[r2SCAN shifted to the HSE06 gap with spin–orbit coupling] I6InLu (space group C2): n_∞ = 2.22, optical dielectric constant = 4.93, index of refraction at 589 nm = 2.44, optical birefringence (λ → ∞) = 0.068, optical birefringence at 589 nm = 0.155, absorption threshold for vertical transitions at α = 1 μm⁻¹ = 2.28 eV
[DFT (r2SCAN)] AuBaInPd (space group R3m): magnitude of e²qQ/h at the Pd site = 138 MHz, highest Pd NQR frequency = 41.3 MHz, indium electric field gradient (V_zz) = 19.0 ×10²¹ V/m², (V_xx − V_yy)/V_zz at the In site = 0.00, magnitude of e²qQ/h at the In site = 354 MHz, highest In NQR frequency = 59.0 MHz